DFT results

## BaCoOS (Cmcm), at 300 K
r2SCAN results
median free path of the heat carriers: 24 nm
median v_g (heat carriers): 2.3 km s⁻¹
κ-weighted median phonon relaxation time: 9.1 ps